Simulation summary

According to r2SCAN+rVV10, a-Se-Si-Ge (32 at.% Si and 29 at.% Ge, balance Se) (remark: a learned potential made the glass; this method failed its lab check; its conductivities tend to be low) has a Allen-Feldman thermal conductivity at 300 K of 0.230 W/(m K) and a thermal diffusivity at 300 K of 0.155 mm²/s.
At the r2SCAN+rVV10 level, a-Sb-Se-Te (33 at.% Se and 31 at.% Te, balance Sb) (remark: a learned potential made the glass; this method failed its lab check; its conductivities tend to be low) shows a Allen-Feldman thermal conductivity at 300 K of 0.165 W/(m K) and a thermal diffusivity at 300 K of 0.135 mm²/s.
At the r2SCAN+rVV10 level, amorphous Ta35Ti7Te58 oxide (remark: a learned potential made the glass; this method failed its lab check; its conductivities tend to be low) shows a Allen-Feldman thermal conductivity at 300 K of 0.551 W/(m K) and a thermal diffusivity at 300 K of 0.262 mm²/s.
According to r2SCAN+rVV10, amorphous Al50Si50 oxynitride with 7% N (remark: a learned potential made the glass; this method failed its lab check; its conductivities tend to be low) has a Allen-Feldman thermal conductivity at 300 K of 1.11 W/(m K) and a thermal diffusivity at 300 K of 0.538 mm²/s.
According to r2SCAN+rVV10, a-Si0.45C0.55:H (20 at.% H, mass density 2.317 g cm⁻³) (remark: a learned potential made the glass; this method failed its lab check; its conductivities tend to be low) has a Allen-Feldman thermal conductivity at 300 K of 0.988 W/(m K) and a thermal diffusivity at 300 K of 0.520 mm²/s.
According to r2SCAN+rVV10, a-YHfON (21.8 at.% Y, 17.9 at.% Hf, 44 at.% O and 16.3 at.% N) (remark: a learned potential made the glass; this method failed its lab check; its conductivities tend to be low) has a Allen-Feldman thermal conductivity at 300 K of 0.818 W/(m K) and a thermal diffusivity at 300 K of 0.352 mm²/s.
At the r2SCAN+rVV10 level, a-Si-Te-Ge (35 at.% Te and 26 at.% Ge, balance Si) (remark: a learned potential made the glass; this method failed its lab check; its conductivities tend to be low) shows a Allen-Feldman thermal conductivity at 300 K of 0.178 W/(m K) and a thermal diffusivity at 300 K of 0.133 mm²/s.
According to r2SCAN+rVV10, amorphous silicon hafnium aluminum oxide (Hf/(Si+Hf+Al) = 0.37, Al/(Si+Hf+Al) = 0.24) (remark: a learned potential made the glass; this method failed its lab check; its conductivities tend to be low) has a Allen-Feldman thermal conductivity at 300 K of 0.682 W/(m K) and a thermal diffusivity at 300 K of 0.323 mm²/s.
According to r2SCAN+rVV10, a-HfAlLaSiON (17 at.% Hf, 16.2 at.% Al, 1.8 at.% La, 1.8 at.% Si, 60 at.% O and 3.2 at.% N) (remark: a learned potential made the glass; this method failed its lab check; its conductivities tend to be low) has a Allen-Feldman thermal conductivity at 300 K of 0.848 W/(m K) and a thermal diffusivity at 300 K of 0.346 mm²/s.
At the r2SCAN+rVV10 level, amorphous Hf67Si14Ba13Al6 oxide (remark: a learned potential made the glass; this method failed its lab check; its conductivities tend to be low) shows a Allen-Feldman thermal conductivity at 300 K of 0.658 W/(m K) and a thermal diffusivity at 300 K of 0.293 mm²/s.
According to r2SCAN+rVV10, amorphous hafnium silicon magnesium oxide (Si/(Hf+Si+Mg) = 0.35, Mg/(Hf+Si+Mg) = 0.08) (remark: a learned potential made the glass; this method failed its lab check; its conductivities tend to be low) has a Allen-Feldman thermal conductivity at 300 K of 0.652 W/(m K) and a thermal diffusivity at 300 K of 0.291 mm²/s.
According to r2SCAN+rVV10, amorphous silicon tantalum hafnium oxide (Ta/(Si+Ta+Hf) = 0.31, Hf/(Si+Ta+Hf) = 0.18) (remark: a learned potential made the glass; this method failed its lab check; its conductivities tend to be low) has a Allen-Feldman thermal conductivity at 300 K of 0.577 W/(m K) and a thermal diffusivity at 300 K of 0.306 mm²/s.